Calculated properties

Compound  Symmetry  Functional  Result
mercury difluoride (HgF2)  P-62m  r²SCAN+D4  density ρ 10.39 g cm⁻³; decomposition energy ΔEd (compound minus competing phases) 11 meV atom⁻¹
rubidium lutetium selenide RbLuSe2  P63/mmc  r²SCAN+rVV10  density ρ 5.98 g cm⁻³; decomposition energy ΔEd (compound minus competing phases) -188 meV atom⁻¹; cohesion energy 4.66 eV per atom
scandium vanadium nitride ScVN2  P63/mmc  r²SCAN+rVV10  density ρ 5.34 g cm⁻³; decomposition energy ΔEd (compound minus competing phases) 69 meV atom⁻¹; cohesion energy 6.46 eV per atom
Au3SBr  Pmma  r²SCAN+rVV10  density ρ 9.50 g cm⁻³; decomposition energy ΔEd (compound minus competing phases) 9 meV atom⁻¹; cohesion energy 3.27 eV per atom
Ni3GaAl3Si2  I-4m2  r2SCAN  density ρ 5.02 g cm⁻³; decomposition energy ΔEd (compound minus competing phases) 28 meV atom⁻¹; cohesion energy 4.58 eV per atom; Fermi-level density of states 0.36 per eV per atom
ZrCrB4  Cmmm  r2SCAN  density ρ 5.70 g cm⁻³; decomposition energy ΔEd (compound minus competing phases) -14 meV atom⁻¹; cohesion energy 6.38 eV per atom; Fermi-level density of states 0.22 per eV per atom
cobalt beryllium silicide Co4Be11Si3  P3m1  r2SCAN  density ρ 4.53 g cm⁻³; decomposition energy ΔEd (compound minus competing phases) 43 meV atom⁻¹; cohesion energy 4.33 eV per atom; Fermi-level density of states 0.32 per eV per atom
BaAu2Si2  I4/mmm  r2SCAN  density ρ 8.82 g cm⁻³; cohesion energy 4.08 eV per atom; Fermi-level density of states 0.45 per eV per atom
silver iron selenide AgFeSe2  Pmc21  r2SCAN  density ρ 5.56 g cm⁻³; cohesion energy 3.46 eV per atom
strontium titanium fluoride SrTiF5  P212121  r2SCAN  density ρ 3.98 g cm⁻³; decomposition energy ΔEd (compound minus competing phases) 30 meV atom⁻¹; cohesion energy 5.44 eV per atom
inverse perovskite Sc3InC  -  r2SCAN  density ρ 4.64 g cm⁻³; cohesion energy 5.23 eV per atom; Fermi-level density of states 0.07 per eV per atom
ScWCl6  Fm-3m  r²SCAN+rVV10  density ρ 3.15 g cm⁻³; decomposition energy ΔEd (compound minus competing phases) 261 meV atom⁻¹; cohesion energy 4.08 eV per atom